DFT results

## MgAlB6 (space group Cmce)
r2SCAN results
unit-cell volume (Z = 8): 620.2 Å³

## Co-Ni-Cu compound Co2Ni2Cu (space group R3m, #160)
EAM (force field) results
unit-cell volume (hexagonal axes): 167.5 Å³
number of atoms in the cell: 15

## In2SiO (space group I-42d)
HISS results
unit-cell volume: 332.8 Å³
number of formula units Z: 4

## tantalum ruthenium vanadium nitride Ta2RuV2N5 (space group P3m1, #156)
PET-OMAD-S (machine-learned potential) results
unit-cell volume: 96.36 Å³
number of formula units Z: 1
volume per atom: 9.636 Å³

## copper(I) chloride (space group Pa-3, #205)
r2SCAN results
unit-cell volume: 276.3 Å³
number of atoms in the cell: 16

## strontium orthogermanate (space group P21/c, #14)
PBEsol results
unit-cell volume: 413.5 Å³
number of atoms in the cell: 28

## Rh-Zn-Al compound Rh2ZnAl (space group Fm-3m, #225)
LDA results
unit-cell volume: 205.5 Å³
number of atoms in the cell: 16
volume per atom: 12.85 Å³

## dimolybdenum carbide (space group Pbcn, #60)
OFR2 results
unit-cell volume (Z = 4): 148.0 Å³

## Fe-Ni-Co compound FeNiCo16 (space group C2/m, #12)
PBEsol results
unit-cell volume: 376.6 Å³
number of formula units Z: 2

## tungsten rhenium silicide W2ReSi2 (space group I4/mmm, #139)
r2SCAN results
unit-cell volume: 141.0 Å³
number of formula units Z: 2
volume per atom: 14.10 Å³

## Ac2NOBr (space group P3m1, #156)
r2SCAN results
unit-cell volume: 123.4 Å³
number of atoms in the cell: 5

## hafnium palladium nitride Hf2PdN (space group P4/nmm, #129)
r2SCAN results
unit-cell volume: 119.4 Å³
number of formula units Z: 2

## CsTaCl3 (space group P63/mmc)
PET-MAD-S 1.6 (machine-learned potential) results
unit-cell volume (10 atoms): 274.0 Å³
volume per atom: 27.40 Å³

## calcium nickel arsenide Ca3Ni2As3 (space group Cmcm, #63)
r2SCAN results
unit-cell volume: 629.1 Å³
number of formula units Z: 4

## L12 Pd3Pb
rev-vdW-DF2 results
unit-cell volume (4 atoms): 69.62 Å³
volume per atom: 17.41 Å³

## ordered Al1.5Ga0.5O3 (space group Pc, #7)
PET-OMat-S (machine-learned potential) results
unit-cell volume (20 atoms): 177.3 Å³
volume per atom: 8.863 Å³

## Ga5NP4 (space group Imm2, #44)
r2SCAN results
unit-cell volume (Z = 2): 364.2 Å³

## thallium copper indium selenide Tl2CuIn3Se6 (space group R3m, #160)
r2SCANh results
unit-cell volume (hexagonal axes): 923.0 Å³
number of formula units Z: 3

## ZnGaAsS (space group R3m, #160)
r2SCAN+D3(BJ)-ATM results
unit-cell volume (hexagonal axes): 252.3 Å³
number of formula units Z: 3

## Fe2MoO4 (space group P4122)
r2SCAN+U results
unit-cell volume (28 atoms): 325.9 Å³

## ZnGa2SiN4 (space group I-42m, #121)
r2SCAN results
unit-cell volume: 172.5 Å³
number of atoms in the cell: 16
volume per atom: 10.78 Å³

## Ca-Mg-Cu compound Ca3MgCu2 (space group C2/m, #12)
r2SCAN results
unit-cell volume: 675.8 Å³
number of formula units Z: 4

## calcium hydride fluoride (space group F-43m, #216)
PBEsol results
unit-cell volume (Z = 4): 157.3 Å³
volume per atom: 13.11 Å³

## Ti-Mg compound Ti5Mg3 (space group Cmmm, #65)
HSE06 results
unit-cell volume: 294.0 Å³
number of formula units Z: 2